First-principles data

r2SCAN+rVV10 predicts that a random alloy of WS1.744O0.256 (R3m) has a mixing enthalpy of 27.0 meV/atom, an Ω (regular solution model) of 0.362 eV per shared site, a density of 7.67 g/cm^3 and an excess volume relative to Vegard's law of 2.7 %. DFT-r2SCAN predicts that a random alloy of ZnGe0.25Si0.75As2 (I-42d) has a mixing enthalpy of 0.8 meV/atom, an Ω (regular solution model) of 0.017 eV per shared site, a density of 4.86 g/cm^3 and an excess volume relative to Vegard's law of 0.0 %. r2SCAN+rVV10 gives a random alloy of CuAlxGa1−xTe2 (x = 0.875) (I-42d) a mixing enthalpy of 0.2 meV/atom, an Ω (regular solution model) of 0.007 eV per shared site, a density of 5.40 g/cm^3 and an excess volume relative to Vegard's law of 0.0 %.